Computed values

compound, symmetry, functional, remark, result
HfCu6Si2, "P4/mmm, No. 123", "r²SCAN, harmonic", -, ratio of the frequencies just above and just below the lowest phonon gap in r2SCAN (1 for a gapless spectrum) 1.24; vibrational zero-point energy at the r²SCAN level 36.9 meV per atom; phonon entropy at 298 K calculated with r2SCAN 274.5 J/(mol K)
BaAu2F8, "I-4, No. 82", r²SCAN, -, constant-volume heat capacity at 50 K 85 J/(mol K); constant-volume heat capacity at 100 K 143 J/(mol K); constant-volume heat capacity at 200 K 204 J/(mol K); constant-volume heat capacity at 298 K 232 J/(mol K); constant-volume heat capacity at 600 K 262 J/(mol K); constant-volume heat capacity at 1000 K 270 J/(mol K)
BaAgSn2, "Cmcm, No. 63", r²SCAN, -, E_above_hull 3 meV per atom; E_coh per atom 3.39 eV/atom; DOS at E_F 0.35 per eV per atom; unrenormalised electronic heat capacity coefficient 3.28 mJ/(mol K²); theoretical density 6.71 g/cm³; spin-orbit-corrected formation energy per atom -0.530 eV/atom
YbPt(CO3)2, "P-1, No. 2", r²SCAN, -, E_above_hull 137 meV per atom; E_coh per atom 5.64 eV/atom; DOS at E_F 0.48 per eV per atom; unrenormalised electronic heat capacity coefficient 11.4 mJ/(mol K²); theoretical density 6.54 g/cm³; spin-orbit-corrected formation energy per atom -1.638 eV/atom
non-crystalline In0.58Ga0.3Sn0.12Ox, -, r²SCAN+rVV10, a learned potential made the glass, lattice vibrational entropy at 300 K 2.56 k_B per atom; zero-point vibrational energy 64.3 meV per atom
CoCu4, "P42/m, No. 84", PBEsol+DMFT, -, electronic heat capacity coefficient 36.035 mJ/(mol K²)
Ti2FeCoSb2, "R3m, No. 160", PBEsol+DMFT, -, electronic heat capacity coefficient 35.778 mJ/(mol K²)
perovskite SmVO3, -, r²SCAN+U, -, constant-volume heat capacity at 50 K 13.5 J/(mol K); constant-volume heat capacity at 100 K 37.5 J/(mol K); constant-volume heat capacity at 200 K 77.5 J/(mol K); constant-volume heat capacity at 298 K 97.5 J/(mol K); constant-volume heat capacity at 600 K 116.5 J/(mol K); constant-volume heat capacity at 1000 K 121.5 J/(mol K)